Crystal, Symmetry, Functional, Result
In3Ga2Sb4As, I-4m2, PET-OMat-S (machine-learned potential), volume of the conventional unit cell 649.7 Å³; number of atoms in the cell 20
cubic perovskite AlBiO3, No. 221, PBE, unit cell volume 54.58 Å³; number of atoms in the cell 5
Y6AlTe2, P-62m, PET-OMat-S (machine-learned potential), unit cell volume 252.5 Å³; number of atoms in the cell 9
V4MoS8, P63/mmc, r2SCAN, unit cell volume 431.6 Å³; number of formula units Z 2
TiTa2C, No. 65, r²SCAN+rVV10, cell volume 119.8 Å³; number of atoms in the cell 8
bixbyite Al2O3, Ia-3, PET-MAD-S 1.6 (machine-learned potential), unit cell volume (Z = 16) 702.7 Å³; volume per atom 8.784 Å³
Mg2In, I4/mmm, PET-MAD-S 1.6 (machine-learned potential), volume of the conventional unit cell (Z = 2) 136.4 Å³
Li3TaNb2Co3Al3, No. 1, r2SCAN, unit cell volume 322.8 Å³; number of formula units Z 2
WSeCl4, No. 79, r²SCAN+rVV10, unit cell volume (Z = 2) 334.1 Å³
TaCo2Al3, No. 123, HSE06, conventional cell volume (Z = 1) 77.24 Å³
Mo2IrNi, No. 139, r2SCAN, unit-cell volume 111.1 Å³; number of formula units Z 2
CO2, No. 181, PBEsol, volume of the conventional unit cell (9 atoms) 72.60 Å³
Ag2CuIn, No. 156, PBEsol, unit cell volume 67.75 Å³; number of formula units Z 1
Ba2IrPt, No. 164, r2SCAN, volume of the unit cell (4 atoms) 121.7 Å³
Y3Pb2Si2, P-1, r2SCAN, conventional cell volume (7 atoms) 173.7 Å³; volume per atom 24.82 Å³
Al3PAs2, I-4m2, MACE-MPA-0 (machine-learned potential), cell volume V (Z = 2) 269.2 Å³
CuCdBi, No. 216, PBEsol, unit-cell volume 264.2 Å³; number of formula units Z 4
MgHgPb2P4, No. 82, r2SCAN, volume of the conventional unit cell 427.8 Å³; number of formula units Z 2
Hf2InN, No. 166, PBEsol, "cell volume V (hexagonal axes, 12 atoms) 197.2 Å³"
Y3Ni3Cu, Cmcm, r2SCAN, conventional cell volume (Z = 4) 516.3 Å³
Al4Se3SCl4, No. 1, rVV10, unit cell volume (12 atoms) 308.5 Å³
Pb2Cd2Sn2TeSe5, No. 8, PBEsol, cell volume V 636.4 Å³; number of formula units Z 2
TaCo2Pd, R-3m, r2SCAN, conventional cell volume (hexagonal axes) 473.4 Å³; number of atoms in the cell 36
NiCu2In, No. 123, r²SCAN+rVV10, cell volume V 52.68 Å³; number of atoms in the cell 4